Computed values

r²SCAN+U gives FeOF (space group P2₁/c) a volume per atom of 11 Å³/atom.